Simulation summary

We ran LDA on Sc2Se2Te (space group Immm) and found that its lowest optical phonon at the zone centre (negative if imaginary) is 52.75 cm⁻¹. When CaZr2Ru2 (space group I4/mmm) is calculated with r²SCAN, the lowest optical phonon at the zone centre (negative if imaginary) is 78.48 cm⁻¹.